{"formula": "tetragonal ordered Hf0.2Zr0.8N", "sg": "I4/m, No. 87", "xc": "the RPA on the rivals' mixture (on r2SCAN's orbitals)", "E_RPA(compound) − E_RPA(competing phases) [meV atom⁻¹]": 27}